At the r2SCANh level, BiSbB6O12 (P2, monoclinic) shows a total spin moment of 0.00 μB per formula unit.